Simulation summary

Task: estimate the r2SCAN meta-GGA result for ScIn(AsO4)2 in I-4m2 (remark: signs depend on the cell's orientation).
Answer: piezoelectric stress coefficient e15 -0.27 C/m2 and piezoelectric stress coefficient e31 0.07 C/m2

Task: estimate the r2SCAN+rVV10 and PBEsol+U result for Zn2MnTe3 in Cc (remark: signs depend on the cell's orientation).
Answer: piezoelectric stress coefficient e11 0.03 C/m2, piezoelectric stress coefficient e12 -0.02 C/m2, piezoelectric stress coefficient e13 0.00 C/m2, piezoelectric stress coefficient e15 0.02 C/m2, piezoelectric stress coefficient e24 0.03 C/m2 and piezoelectric stress coefficient e26 -0.03 C/m2

Task: estimate the r2SCAN meta-GGA result for 33R-SiC (remark: signs depend on the cell's orientation).
Answer: piezoelectric stress coefficient e15 0.02 C/m2, piezoelectric stress coefficient e22 0.00 C/m2, piezoelectric stress coefficient e31 -0.01 C/m2 and piezoelectric stress coefficient e33 0.06 C/m2

Task: estimate the r2SCAN meta-GGA result for orthorhombic PdSrBaO₃ in Imm2, no. 44 (remark: signs depend on the cell's orientation).
Answer: piezoelectric stress coefficient e15 0.33 C/m2, piezoelectric stress coefficient e24 0.11 C/m2, piezoelectric stress coefficient e31 -0.12 C/m2, piezoelectric stress coefficient e32 0.09 C/m2 and piezoelectric stress coefficient e33 -0.27 C/m2

Task: estimate the r2SCAN meta-GGA result for SrTaO2N in Cc (remark: signs depend on the cell's orientation).
Answer: piezoelectric stress coefficient e31 1.30 C/m2, piezoelectric stress coefficient e32 3.15 C/m2, piezoelectric stress coefficient e33 4.20 C/m2 and piezoelectric stress coefficient e35 -1.59 C/m2

Task: estimate the r2SCAN meta-GGA result for ZnSnTeO6 in P321 (remark: signs depend on the cell's orientation).
Answer: piezoelectric stress coefficient e11 0.14 C/m2 and piezoelectric stress coefficient e14 -0.15 C/m2

Q: What does r2SCAN+rVV10 and r2SCAN give for BaAg2GeSe3S in P1 (remark: signs depend on the cell's orientation)?
A: The piezoelectric stress coefficient e31 is 0.07 C/m2, the piezoelectric stress coefficient e32 is -0.12 C/m2, the piezoelectric stress coefficient e33 is -0.08 C/m2, the piezoelectric stress coefficient e34 is 0.00 C/m2, the piezoelectric stress coefficient e35 is 0.05 C/m2 and the piezoelectric stress coefficient e36 is 0.02 C/m2.

Q: What does r2SCAN and HSE06 give for AuAlCr4S8 in F-43m (remark: signs depend on the cell's orientation)?
A: The piezoelectric stress coefficient e14 is -0.09 C/m2.

Task: estimate the r2SCAN+U and HSE06 result for tetragonal CrSr₃SbO₇ in I4mm, no. 107 (remark: signs depend on the cell's orientation).
Answer: piezoelectric stress coefficient e15 -0.37 C/m2, piezoelectric stress coefficient e31 -0.17 C/m2 and piezoelectric stress coefficient e33 -0.75 C/m2

Q: What does r2SCAN+rVV10 and r2SCAN give for monoclinic ordered SnSe₀.₅S₁.₅ in Pm, no. 6 (remark: signs depend on the cell's orientation)?
A: The piezoelectric stress coefficient e11 is 0.04 C/m2, the piezoelectric stress coefficient e12 is 0.00 C/m2, the piezoelectric stress coefficient e13 is 0.00 C/m2, the piezoelectric stress coefficient e15 is 0.00 C/m2, the piezoelectric stress coefficient e24 is 0.07 C/m2 and the piezoelectric stress coefficient e26 is 0.03 C/m2.

Task: estimate the r2SCAN meta-GGA result for orthorhombic Cd₂MgS₃ in Cmc2₁, no. 36 (remark: signs depend on the cell's orientation).
Answer: piezoelectric stress coefficient e15 -0.20 C/m2, piezoelectric stress coefficient e24 -0.20 C/m2, piezoelectric stress coefficient e31 -0.24 C/m2, piezoelectric stress coefficient e32 -0.24 C/m2 and piezoelectric stress coefficient e33 0.48 C/m2

Q: What does r2SCAN+U and HSE06 give for MgMn4O8 in Pc (remark: signs depend on the cell's orientation)?
A: The piezoelectric stress coefficient e31 is 0.14 C/m2, the piezoelectric stress coefficient e32 is -0.11 C/m2, the piezoelectric stress coefficient e33 is -0.01 C/m2 and the piezoelectric stress coefficient e35 is 0.03 C/m2.

Task: estimate the r2SCAN and HSE06 result for cubic Cr₄MnMgSe₈ in F4̄3m, no. 216 (remark: signs depend on the cell's orientation).
Answer: piezoelectric stress coefficient e14 -0.10 C/m2

Q: What does r2SCAN meta-GGA give for monoclinic Lu(CH₃ON)₂(HCO₂)₃ in C2, no. 5 (remark: signs depend on the cell's orientation)?
A: The piezoelectric stress coefficient e34 is 0.03 C/m2 and the piezoelectric stress coefficient e36 is 0.11 C/m2.

Q: What does r2SCAN meta-GGA give for trigonal ZnMg₂Sb₂ in P3m1, no. 156 (remark: signs depend on the cell's orientation)?
A: The piezoelectric stress coefficient e15 is -0.87 C/m2, the piezoelectric stress coefficient e22 is 0.06 C/m2, the piezoelectric stress coefficient e31 is 0.26 C/m2 and the piezoelectric stress coefficient e33 is -1.52 C/m2.

Q: What does r2SCAN meta-GGA give for monoclinic GaPO₂S₂ in C2, no. 5 (remark: signs depend on the cell's orientation)?
A: The piezoelectric stress coefficient e14 is -0.07 C/m2, the piezoelectric stress coefficient e16 is -0.16 C/m2, the piezoelectric stress coefficient e21 is 0.15 C/m2, the piezoelectric stress coefficient e22 is -0.05 C/m2, the piezoelectric stress coefficient e23 is -0.19 C/m2 and the piezoelectric stress coefficient e25 is -0.24 C/m2.

Task: estimate the r2SCAN+rVV10 and r2SCAN result for AgZn2GaTe4 in I-42m (remark: signs depend on the cell's orientation).
Answer: piezoelectric stress coefficient e14 0.02 C/m2 and piezoelectric stress coefficient e36 0.07 C/m2

Q: What does r2SCAN meta-GGA give for wurtzite BeS in P63mc (remark: signs depend on the cell's orientation)?
A: The piezoelectric stress coefficient e15 is 0.09 C/m2, the piezoelectric stress coefficient e31 is 0.09 C/m2 and the piezoelectric stress coefficient e33 is -0.31 C/m2.

Q: What does r2SCAN+U and HSE06 give for tetragonal ScNiTeO₆ in P4₂nm, no. 102 (remark: signs depend on the cell's orientation)?
A: The piezoelectric stress coefficient e15 is -0.73 C/m2, the piezoelectric stress coefficient e31 is -0.51 C/m2 and the piezoelectric stress coefficient e33 is 0.14 C/m2.

Task: estimate the r2SCAN+U and HSE06 result for huntite-type LaFe₃B₄O₁₂ (remark: signs depend on the cell's orientation).
Answer: piezoelectric stress coefficient e11 1.15 C/m2 and piezoelectric stress coefficient e14 -0.36 C/m2

Q: What does r2SCAN meta-GGA give for Cu2CdGeSe3S in Cm (remark: signs depend on the cell's orientation)?
A: The piezoelectric stress coefficient e11 is -0.01 C/m2, the piezoelectric stress coefficient e12 is 0.02 C/m2, the piezoelectric stress coefficient e13 is 0.02 C/m2, the piezoelectric stress coefficient e15 is -0.11 C/m2, the piezoelectric stress coefficient e24 is 0.16 C/m2 and the piezoelectric stress coefficient e26 is 0.03 C/m2.

Q: What does r2SCAN+rVV10 and r2SCAN give for monoclinic BeCN₂ in Cm, no. 8 (remark: signs depend on the cell's orientation)?
A: The piezoelectric stress coefficient e31 is -0.04 C/m2, the piezoelectric stress coefficient e32 is -0.44 C/m2, the piezoelectric stress coefficient e33 is 0.07 C/m2 and the piezoelectric stress coefficient e35 is -0.02 C/m2.

Q: What does r2SCAN+rVV10 and r2SCAN give for ZnGa2Te2Se2 in C2 (remark: signs depend on the cell's orientation)?
A: The piezoelectric stress coefficient e34 is 0.00 C/m2 and the piezoelectric stress coefficient e36 is 0.03 C/m2.

Q: What does r2SCAN and HSE06 give for Ca7CuPt2O12 in C2 (remark: signs depend on the cell's orientation)?
A: The piezoelectric stress coefficient e34 is -0.16 C/m2 and the piezoelectric stress coefficient e36 is -0.08 C/m2.